Simulation summary

[DFT-r2SCAN] Li₃N₃Pu [I4/mmm]: formation energy relative to the convex hull = 0.0 meV/atom, cohesive energy Ec = 4.08 eV atom⁻¹, electronic DOS g(EF) = 0.05 per eV per atom, bare electronic specific heat coefficient γ = 0.84 mJ/(mol K²), mass per unit volume = 6.34 g cm⁻³, energy of formation including the spin-orbit interaction = -0.941 eV atom⁻¹